Compound  Symmetry  Theory  Result
CaYZn4  F-43m  N12  conventional cell volume 457.7 Å³; number of formula units Z 4
Ca1 Mg1 S3 Sr1  No. 15  WC  conventional cell volume 534.4 Å³; number of atoms in the cell 24; volume per atom 22.27 Å³